r²SCAN+rVV10 gives trigonal La6Ru3I2 (space group P-3m1) a magnetic moment per formula unit of 0.00 μB.
DFT-r2SCAN predicts that orthorhombic LaY2Ru (space group Cmcm) has a magnetic moment per formula unit of 0.35 μB.